Computed values

## Ta2Sr4O9 (P63/m), O self-interstitial (O(i)), under the most favorable growth conditions for the defect
r²SCAN with HSE06 band edges results
remark: further charges may be stable
formation energy with the Fermi level at midgap: 0.56 eV

## Ac3Si2S8I (C2/c), Zr substituting for Ac (ZrAc), 8f site at (0.2, 0.38, 0.68), most favorable growth conditions for the defect
r²SCAN+rVV10 with HSE06 band edges results
formation energy with the Fermi level at midgap: 1.67 eV

## SnSr2S4 (Ama2), Sb substituting for Sn (SbSn), under the most favorable growth conditions for the defect
r²SCAN+rVV10 with HSE06 band edges results
remark: further charges may be stable
formation energy with the Fermi level at midgap: 0.67 eV